| crystal | space group | case | functional | remark | result |
|---|---|---|---|---|---|
| a-O-Al-Hf (25 at.% Al and 12.5 at.% Hf, balance O) | - | V_O, site average | HSE06 | this method failed its lab check; a learned potential made the glass | effective Hubbard U in charge state +1 -0.19 eV; effective Hubbard U in charge state 0 1.07 eV |
| Ta2MgS4 | P-3m1, No. 164 | - | r2SCAN+rVV10 | - | average volume per atom 17.5 Å³/atom |
| BaRh5Sb3 | Cmcm | - | r²SCAN | - | mean Bader effective charge QB of Ba 1.33 e; mean Bader effective charge QB of Rh -0.45 e; mean Bader effective charge QB of Sb 0.31 e |
| Th2COTe | Cccm, No. 66 | - | r2SCAN+rVV10 | - | density 9.27 g cm⁻³; E_hull (compound itself excluded from the hull) 10 meV/atom; atomisation energy per atom 7.19 eV atom⁻¹ |
| Pt2Fe | Cmcm, No. 63 | - | r²SCAN | - | average atomic basin volume of iron from Bader analysis 9.8 Å³; average atomic basin volume of platinum from Bader analysis 16.9 Å³ |
| Y6C3Te2 | C2/m, No. 12 | - | r²SCAN | - | Fermi-level DOS including spin-orbit effects 0.30 per eV per atom |
| CrNiSb2 | P-3m1 | - | r²SCAN | - | wavelength of the reflectance dip 420 nm; reflectivity at the dip 44 % |
| ZnUBa2O6 | Fm-3m, No. 225 | (001) biaxial strain, ε = +3% | PBEsol+SOC | - | average volume per atom 14.9 Å³/atom |
| α-SnO | P4/nmm | -3% uniaxial strain along [110], other dimensions held | HSE06+D3(BJ) | without LO-TO splitting | highest optical phonon frequency at Γ 551 cm^-1 |
| ZnMg4O5 | C2/m, No. 12 | Zn_i | r2SCAN with HSE06 band edges | further charges may be stable | unpaired-spin count for q = +2 0.00; unpaired-spin count for q = +1 1; unpaired-spin count for q = 0 0.00 |
| Nb2Se9 | P-1 | - | r2SCAN+rVV10 shifted to the HSE06 gap | - | calculated optical absorption onset relative to Eg 0.08 eV; direct optical absorption onset E_onset at 10 μm⁻¹ 2.27 eV; coefficient of direct absorption for 589 nm light 6.7 per μm; photovoltaic efficiency limit of a 0.5 μm film from direct optical transitions 29.0 % |
| Os3MnZr2 | R-3m, No. 166 | - | r²SCAN | - | Fermi-level DOS projected onto Zr 4d orbitals (per eV per Zr atom) 0.62; Fermi-level DOS projected onto Mn 3d orbitals (per eV per Mn atom) 0.34; Fermi-level DOS projected onto Os 5d orbitals (per eV per Os atom) 0.68 |
| Sn2MgAgTe4 | P2/m, No. 10 | - | r2SCAN+rVV10 | - | imaginary part of the dielectric constant due to interband transitions at 3 eV 30; imaginary part of the dielectric constant due to interband transitions at 5 eV 5.2 |
| SnZr4C2As | P-6m2, No. 187 | - | PET-OMAD-S (machine-learned potential) | - | lowest zone-centre optic mode frequency (negative when imaginary) 74.25 cm^-1 |
| antifluorite Na2Po | - | - | r2SCAN shifted to the HSE06 gap+SOC | - | refractive index n (λ → ∞) 2.27; optical dielectric constant 5.16; n(589 nm) 2.47; direct optical absorption onset E_onset at 1 μm⁻¹ 1.37 eV; calculated optical absorption onset relative to Eg 0.04 eV; direct optical absorption onset E_onset at 10 μm⁻¹ 2.82 eV |
| Ir9La2Ca | R-3m, No. 166 | - | r²SCAN | - | Vzz at the Ca nucleus 3.37 ×10²¹ V/m²; calcium electric field gradient (EFG) asymmetry parameter 0.00; magnitude of the Ca quadrupole coupling constant 3.32 MHz; frequency of the uppermost Ca NQR line 0.712 MHz; lanthanum electric field gradient (EFG) asymmetry parameter 0.00 |